Simulation summary

[PBEsol] tetragonal FePtSi2 (P4/mmm, No. 123): longitudinal speed of sound in a polycrystal = 5.300 km/s, transverse speed of sound in a polycrystal = 2.402 km/s, elastic Debye temperature = 347.7 K
[HSE06] rhombohedral RbTmO2 (R-3m, No. 166), C(O) (remark: further charges may be stable; 4f levels left out): transition level above valence band (+4/0) = 2.32 eV, transition level below conduction band (+4/0) = 2.84 eV, transition level above valence band (0/-1) = 3.50 eV, transition level below conduction band (0/-1) = 1.66 eV, transition level above valence band (-1/-2) = 4.23 eV, transition level below conduction band (-1/-2) = 0.93 eV
[r2SCAN] monoclinic La2PtCu (P21/m, No. 11): electrons per atom (filled shells, La 5d) = 2.2, band centre from the Fermi level (filled shells, La 5d) = -2.18 eV, electrons per atom (filled shells, La 4f) = 0.2, band centre from the Fermi level (filled shells, La 4f) = -2.13 eV, electrons per atom (filled shells, Pt 5d) = 8.9, band centre from the Fermi level (filled shells, Pt 5d) = -3.54 eV
[r2SCAN] orthorhombic ScIr2Sn2 (Pmmn, No. 59): density = 11.46 g/cm³, energy above competing phases = 24 meV/atom, cohesive energy = 5.58 eV/atom, states at Fermi level = 0.27 per eV per atom
[r2SCAN] Ca5V3O12Cl (P63/m): nearest neighbours (V–O) = 1.69 Å, nearest neighbours (Ca–O) = 2.33 Å, nearest neighbours (Ca–Cl) = 3.07 Å
[HSE06] tetragonal NaPb2AcS4 (I4/mmm, No. 139): calculated least direct gap = 1.34 eV, calculated band gap with spin-orbit coupling = 0.60 eV, calculated least direct gap with spin-orbit coupling = 0.60 eV
[PBEsol] tetragonal MnFeNi4Cu2N2 (I4/mmm, No. 139) (remark: not the ground state): magnetic moment = 0.58 μB per atom
[r2SCAN+rVV10] monoclinic Rb2Nd2ZrSe6 (C2/m, No. 12): nearest neighbours (Zr–Se) = 2.72 Å, nearest neighbours (Nd–Se) = 2.94 Å, nearest neighbours (Rb–Se) = 3.40 Å
[r2SCAN] orthorhombic CoAl4 (Cmmm, No. 65), (0 2 1) surface plane, nonmagnetic calculation: surface energy = 1.45 J/m²
[HSE06] galena (lead sulfide), under +4.5% shear between [110] and [001]: calculated smallest direct gap = 0.755 eV; vs experimental value: unstrained PbS (rocksalt, Fm-3m): smallest direct gap 0.41 eV (300 K, direct)
[r2SCAN] tetragonal Sr3LaZn4 (P4/mmm, No. 123): resistivity times mean free path along worst axis = 34.7 ×10⁻¹⁶ Ω m², spin polarisation of current = -7 %
[HSE06 + SOC] Bi3InSn2Se8 (C2/m), electrons: Seebeck coefficient at 300 K (doping 1e+18 per cm³) = -167 μV/K, Seebeck coefficient at 300 K (doping 1e+19 per cm³) = -135 μV/K, Seebeck coefficient at 300 K (doping 1e+20 per cm³) = -25 μV/K